a learned potential, harmonic, at constant volume, on a structure that the potential relaxed and DFT didn't run on scandium(III) selenide (Sc2Se3) (space group R-3) finished: harmonic phonon heat capacity at 298 K calculated with a machine-learned potential = 117.0 J/(mol K)
a learned potential, harmonic, at constant volume, on a structure that the potential relaxed and DFT didn't run on LaCaN2H (space group R3m) finished: harmonic phonon heat capacity at 298 K calculated with a machine-learned potential = 92.0 J/(mol K)